FeRhPdGa (F-43m, no. 216) / PBEsol+SOC / electronic density of states near the Fermi level (within about 0.2 eV): 0.991 states/eV per atom / maximum local spin moment: 3.023 Bohr magnetons / largest single-atom μ_orb (magnitude): 0.084 Bohr magnetons
LaMgAg2In2 (P-3m1) / r2SCAN meta-GGA / elastic tensor component C11: 111 GPa / elastic tensor component C12: 52.4 GPa / elastic tensor component C13: 47.9 GPa / elastic tensor component C33: 71.0 GPa / elastic tensor component C44: 25.0 GPa / elastic tensor component C14: 9.0 GPa